{"formula": "isoferroplatinum (FePt3)", "xc": "DFT-PBE", "remark": "not the ground state", "cell volume (4 atoms) [Å³]": 59.85, "volume per atom [Å³]": 14.96}
{"formula": "Ir6 Nb1 W1", "sg": "P4/mmm, no. 123", "xc": "DFT-r2SCAN", "cell volume [Å³]": 117.3, "number of formula units Z": 1, "volume per atom [Å³]": 14.66}
{"formula": "Hg1 Pd1 Ra1", "sg": "P-62m, no. 189", "xc": "DFT-r2SCAN", "cell volume [Å³]": 257.7, "number of formula units Z": 3}
{"formula": "thallium metaniobate", "sg": "R3m, no. 160", "xc": "DFT-HSE06", "cell volume (hexagonal axes, Z = 3) [Å³]": 208.5}
{"formula": "hexagonal tungstic oxide", "sg": "P6/mmm, no. 191", "xc": "DFT-r2SCAN", "cell volume [Å³]": 179.2, "number of atoms in the cell": 12}
{"formula": "Ge1 Li1 Sn1 Sr1", "sg": "Cmcm, no. 63", "xc": "DFT-r2SCAN", "cell volume [Å³]": 387.0, "number of atoms in the cell": 16}
{"formula": "Ga1 Pd1 Sr1", "sg": "P-62m, no. 189", "xc": "DFT-r2SCAN", "cell volume (Z = 3) [Å³]": 199.9}
{"formula": "Ag2 Hg1 S2 Se2 Si1", "sg": "C2, no. 5", "xc": "r²SCAN+rVV10", "cell volume [Å³]": 373.1, "number of formula units Z": 2, "volume per atom [Å³]": 23.32}
{"formula": "CdNi2O4", "sg": "Fd-3m", "xc": "SevenNet-0 (machine-learned potential)", "cell volume (56 atoms) [Å³]": 650.2, "volume per atom [Å³]": 11.61}
{"formula": "germanium", "xc": "DFT-PBEsol", "cell volume (8 atoms) [Å³]": 182.7}
{"formula": "InBN2", "sg": "Cm", "xc": "DFT (LDA)", "cell volume [Å³]": 312.7, "number of atoms in the cell": 24}
{"formula": "Cu2 Sc1 Se3 Te1 Y1", "sg": "P3m1, no. 156", "xc": "DFT-HSE06", "cell volume (Z = 1) [Å³]": 190.0, "volume per atom [Å³]": 23.75}
{"formula": "La1 O8 Ru1 Sr3 Zn1", "sg": "Amm2, no. 38", "xc": "DFT-r2SCAN", "cell volume (Z = 2) [Å³]": 387.5, "volume per atom [Å³]": 13.84}
{"formula": "Ga3 La2 Sr1", "sg": "P4/mmm, no. 123", "xc": "DFT-r2SCAN", "cell volume (6 atoms) [Å³]": 166.0}
{"formula": "Mn1 Ni2 S3", "sg": "P63/mmc, no. 194", "xc": "DFT-r2SCAN", "cell volume [Å³]": 179.9, "number of formula units Z": 2}
{"formula": "Cs3 Te4 Tl1", "sg": "Immm, no. 71", "xc": "r²SCAN+rVV10", "cell volume [Å³]": 801.0, "number of atoms in the cell": 16}